DFT results

With r2SCAN+D3(BJ), we obtain for CaTe (R-3m) an orientationally averaged effective hole mass (harmonic average) of 0.698 m_0.

With r²SCAN, we obtain for Mn3Ga2Al2 (P4/mmm) a compression modulus of 78 GPa.

With anisotropic Eliashberg theory in r2SCAN, we obtain for V6GeAs (Pm-3) (spin-orbit: if heavy) a T_c (anisotropic Eliashberg, r2SCAN, any SOC correction included) of 14.3 K.

Calculations on BaCa5HfO8 (Immm) with MACE-MPA-0 (machine-learned potential) yield a transverse sound velocity v_t of the polycrystalline aggregate of 3.577 km s⁻¹ and a θ_D from the mean sound velocity of 469.6 K.

With r2SCAN+rVV10, we obtain for C16H20N2 (P21/c) an electron effective mass of 2.60 m_0.

Calculations on Cu2ScF8 (C2/m) with r²SCAN yield a theoretical band gap of 0.00 eV.

With r2SCAN and HSE06, we obtain for NaCuF3 (P21/c) a frequency of the most intense IR-active phonon of 463 cm-1, an integrated intensity of the strongest infrared absorption band of 155 km/mol, an infrared intensity sum of 951 km/mol and a maximum polar LO phonon wavenumber of 585 cm-1.

With r²SCAN, we obtain for Ta4Ir5Sb5 (I-4) (at 600 K) a median phonon MFP for thermal transport of 50 nm, a κ-weighted median phonon speed of 2.3 km s⁻¹ and a κ-weighted median phonon relaxation time of 19 ps.